Formula  Symmetry  Theory  Free-carrier plasma frequency [eV]  Fermi velocity vF (rms) [×10⁵ m/s]  Electrical resistivity times electron MFP [×10⁻¹⁶ Ω m²]  ħω_p,min [eV]  Maximum Drude plasma frequency [eV]  Resistivity–mean free path product along the best axis [×10⁻¹⁶ Ω m²]
Mg3TcN4  Pmn21  r²SCAN  0.48  0.65  161  0.31  0.62  96.9